Calculated properties

At the DFT (r2SCAN) level, LiLuTe2 [P3m1] shows a unit-cell volume of 121.6 Å³, a number of atoms in the cell of 4 and a volume per atom of 30.40 Å³.

At the DFT (r2SCAN) level, NbNi2Be3 [P6/mmm] shows a unit-cell volume (18 atoms) of 192.1 Å³.